{"compound": "zinc-blende GaAs", "space_group": "F-43m", "system": "Cu on Ga's site next to Zn on Ga's site", "method": "r2SCAN", "transition level above valence band (0/-1) [eV]": 0.15, "transition level above valence band (-1/-2) [eV]": 0.34, "transition level above valence band (-2/-3) [eV]": 0.76}
{"compound": "HfO2", "space_group": "Pca21", "system": "interstitial Si", "method": "r²SCAN with HSE06 band edges", "transition level above valence band (-2/-4) [eV]": 5.03, "transition level below conduction band (-2/-4) [eV]": 1.05}
{"compound": "monoclinic lithium orthoantimonate (Li3SbO4)", "space_group": "#13", "system": "antimony antisite on the lithium site, on the 2e position, fractional coordinates 0, 0.07, 0.25", "method": "HSE06", "transition level above valence band (+4/+2) [eV]": 2.40, "transition level below conduction band (+4/+2) [eV]": 2.75}
{"compound": "cubic As1 Ca3 Cl3", "space_group": "#221", "system": "vacant chlorine site", "method": "r²SCAN+rVV10 with HSE06 band edges", "transition level above valence band (+1/0) [eV]": 1.57, "transition level below conduction band (+1/0) [eV]": 1.16}
{"compound": "berndtite (tin disulfide)", "space_group": "#164", "system": "sulfur antisite on the tin site", "method": "DD-RSH-CAM", "remark": "further charges may be stable", "transition level above valence band (+1/0) [eV]": 0.54, "transition level below conduction band (+1/0) [eV]": 2.26}
{"compound": "bodieite (Bi2(SO4)(TeO3)2)", "system": "fluorine atom occupying an oxygen lattice site, 8f site at (0.2, 0.27, 0.62)", "method": "HSE06", "remark": "further charges may be stable", "transition level above valence band (+1/-1) [eV]": 3.14, "transition level below conduction band (+1/-1) [eV]": 1.80}
{"compound": "rhombohedral indium gallium zinc oxide (ZnInGaO4)", "space_group": "#160", "system": "potassium atom occupying an indium lattice site", "method": "r²SCAN with HSE06 band edges", "remark": "further charges may be stable", "transition level above valence band (-1/-2) [eV]": 1.22, "transition level below conduction band (-1/-2) [eV]": 1.79}
{"compound": "trigonal As2 Sr1 Zn2", "space_group": "#164", "system": "carbon atom occupying an arsenic lattice site", "method": "r²SCAN with HSE06 band edges", "transition level above valence band (0/-1) [eV]": 0.01, "transition level below conduction band (0/-1) [eV]": 1.13}
{"compound": "orthorhombic Mg2 S1 Se2 Zn1", "space_group": "#36", "system": "nitrogen atom occupying a selenium lattice site", "method": "r²SCAN with HSE06 band edges", "remark": "further charges may be stable", "transition level above valence band (0/-1) [eV]": 0.89, "transition level below conduction band (0/-1) [eV]": 2.65}
{"compound": "tetragonal Cd2 Mg1 Te4 Zn1", "space_group": "#82", "system": "vacant tellurium site", "method": "HSE06", "transition level above valence band (+2/0) [eV]": 1.03, "transition level below conduction band (+2/0) [eV]": 1.11, "transition level above valence band (0/-2) [eV]": 2.06, "transition level below conduction band (0/-2) [eV]": 0.08}
{"compound": "orthorhombic B1 Ba1 O4 Sb1", "space_group": "#62", "system": "vacant oxygen site, 4c site (0.41, 0.25, 0.58)", "method": "HSE06", "remark": "further charges may be stable", "transition level above valence band (+2/0) [eV]": 2.53, "transition level below conduction band (+2/0) [eV]": 2.30}
{"compound": "orthorhombic O8 Rh1 Sr4 Ta1", "space_group": "#65", "system": "hydrogen interstitial", "method": "r²SCAN with HSE06 band edges", "remark": "further charges may be stable", "transition level above valence band (+1/-1) [eV]": 2.43, "transition level below conduction band (+1/-1) [eV]": 1.06}
{"compound": "Y3O4Br", "space_group": "Cmcm", "system": "O vacancy, site 4c at 0 0.57 0.25", "method": "DD-RSH-CAM", "transition level above valence band (-1/-2) [eV]": 7.02, "transition level below conduction band (-1/-2) [eV]": 0.17}
{"compound": "rhombohedral O2 Rb1 Y1", "space_group": "#166", "system": "interstitial yttrium", "method": "r²SCAN with HSE06 band edges", "remark": "further charges may be stable", "transition level above valence band (+3/+1) [eV]": 3.83, "transition level below conduction band (+3/+1) [eV]": 1.33}
{"compound": "Te", "space_group": "R-3", "system": "Br on Te's site", "method": "r²SCAN+rVV10 with HSE06 band edges", "remark": "further charges may be stable", "transition level above valence band (+1/-1) [eV]": 0.44, "transition level below conduction band (+1/-1) [eV]": 0.45}
{"compound": "wurtzite beryllium telluride", "system": "copper atom occupying a beryllium lattice site", "method": "r²SCAN with HSE06 band edges", "remark": "further charges may be stable", "transition level above valence band (0/-1) [eV]": 0.46, "transition level below conduction band (0/-1) [eV]": 2.45}